The Mg_Zr–N_O complex in baddeleyite (zirconium(IV) oxide) was studied in PBE0, where its association energy (Mg_Zr′′ + N_O^{••••} → (Mg_Zr-N_O)^{••}, energy released on pairing) equals 3.08 eV, its association energy (Mg_Zr′′ + N_O^{••} → (Mg_Zr-N_O)^{×}, energy released on pairing) equals 1.53 eV and its association energy (Mg_Zr′′ + N_O′ → (Mg_Zr-N_O)′′′, energy released on pairing) equals -0.61 eV.

In on Sn's site next to Zn on Sn's site in rutile SnO2 (P42/mnm) was studied in PBE0 (remark: the host may rearrange around In_Sn–Zn_Sn(0)), where its association energy (In_Sn^{×} + Zn_Sn^{×} → (In_Sn-Zn_Sn)^{×}, energy released on pairing) equals 1.34 eV.

The Ta_Hf–H_i complex in monoclinic hafnium(IV) oxide was studied in PBE0, where its association energy (Ta_Hf^{•} + H_i^{•} → (Ta_Hf-H_i)^{••}, energy released on pairing) equals -0.15 eV, its association energy (Ta_Hf^{•} + H_i′ → (Ta_Hf-H_i)^{×}, energy released on pairing) equals 0.65 eV, its association energy (Ta_Hf^{×} + H_i′ → (Ta_Hf-H_i)′, energy released on pairing) equals 0.23 eV and its association energy (Ta_Hf′ + H_i′ → (Ta_Hf-H_i)′′, energy released on pairing) equals -0.10 eV.

Within DFT (r2SCAN), the Zn_Ga–V_In complex in indium gallium zinc oxide (InGaZnO4) (P2/m) (an ordered alloy) (remark: Zn_Ga–v_In(-4) can rearrange into a lower defect; Zn_Ga–v_In(-4) may not be converged; Zn_Ga–v_In can rearrange into a lower defect) is found to have an association energy (Zn_Ga′ + V_In′′′ → (Zn_Ga-V_In)′′′′, energy released on pairing) of -0.95 eV.

Within DFT (r2SCAN), F on O's site next to a vacancy of O in ZrSiO4 (I41/amd) (remark: the host may rearrange around F_O(-1)) is found to have an association energy (F_O′ + V_O^{×} → (F_O-V_O)′, energy released on pairing) of 0.46 eV and an association energy (F_O′ + V_O′ → (F_O-V_O)′′, energy released on pairing) of 0.60 eV.

Within hybrid DFT (HSE06), the Hf_Ga–In_Ga complex in beta-gallium sesquioxide is found to have an association energy (Fermi level at the host's own trapped hole's level, energy released on pairing) of 0.00 eV, an association energy (Fermi energy at mid-gap, energy released on pairing) of 0.00 eV, an association energy (Fermi energy at the conduction band edge, energy released on pairing) of 0.00 eV and an association energy (neutral pair from neutral constituents, energy released on pairing) of 0.00 eV.

Within DFT (r2SCAN), the Cl_O–Mg_Cu complex in red copper oxide (Cu2O) (Pn-3m) (remark: Cl_O–Mg_Cu can rearrange into a lower defect) is found to have an association energy (Cl_O^{•} + Mg_Cu^{•} → (Cl_O-Mg_Cu)^{••}, energy released on pairing) of -0.02 eV and an association energy (Cl_O^{×} + Mg_Cu^{•} → (Cl_O-Mg_Cu)^{•}, energy released on pairing) of 0.47 eV.

Within hybrid DFT (HSE06), B on Mg's site next to a vacancy of Mg in MgO (Fm-3m) (remark: some electrons of B_Mg(-2) may be the host's own) is found to have an association energy (Fermi energy at the conduction band edge, energy released on pairing) of 0.67 eV.

The C_As–Te_As complex in cubic gallium monoarsenide was studied in hybrid DFT (HSE06), where its association energy (Fermi energy at the valence band edge, energy released on pairing) equals 0.35 eV, its association energy (Fermi energy at mid-gap, energy released on pairing) equals 0.35 eV, its association energy (Fermi energy at the conduction band edge, energy released on pairing) equals 0.35 eV and its association energy (neutral pair from neutral constituents, energy released on pairing) equals 1.69 eV.